Simulation summary

Co<sub>2</sub>MnHf<sub>3</sub> in P4/mmm by DFT (r2SCAN) -> volume of the unit cell 94.32 Å³, number of formula units Z 1
NbTaLi<sub>2</sub>O<sub>6</sub> in R3 by SevenNet-0 (machine-learned potential) -> volume of the unit cell (hexagonal axes) 329.7 Å³, number of atoms in the cell 30
Ga<sub>6</sub>Ir<sub>2</sub>CeLa in Amm2 by r2SCAN+SOC -> volume of the unit cell (20 atoms) 389.1 Å³, volume per atom 19.45 Å³
Tl<sub>3</sub>SiTe<sub>3</sub> in P-1 by r2SCAN+rVV10 -> volume of the unit cell (Z = 4) 933.2 Å³
GeTiS2Te2 in P-3m1, #164 by vdW-DF-C09 -> volume of the unit cell (6 atoms) 133.2 Å³
Ga<sub>4</sub>V<sub>2</sub>Ca in I4/mmm by PET-OMAD-S (machine-learned potential) -> volume of the unit cell (14 atoms) 222.4 Å³
Co<sub>3</sub>MnGe<sub>2</sub> in Immm by DFT (r2SCAN) -> volume of the unit cell 280.6 Å³, number of formula units Z 4
CoCu<sub>2</sub>Te<sub>3</sub> in C2/m by DFT (r2SCAN) -> volume of the unit cell 528.5 Å³, number of formula units Z 4